MgGa2Te4 (R-3m, rhombohedral), two-dimensional (2D) nanosheet, thickness 1 layer | r2SCAN+D3(BJ) | cleaving energy 0.25 J/m^2
beta-tungsten monoboride, uniaxially strained by +1.6% along [010], zero transverse strain | HSE06 | average DOS within approximately ±0.2 eV of the Fermi level 0.330 states/eV per atom | ⟨v_F⟩ 7.892 10⁵ m/s | strain energy 4.673 meV/atom | uniaxial normal stress (compression negative) 8.926 GPa
palladium ditelluride (C2/m, monoclinic) | HSE06 | theoretical band gap 0.00 eV [experiment: PdTe2 (C6, P-3m1): band gap 0 eV (a metal, no gap)]
K3Ce2AcSe6 (C2/m, monoclinic) | r2SCAN+rVV10 | formation energy per atom -2.05 eV/atom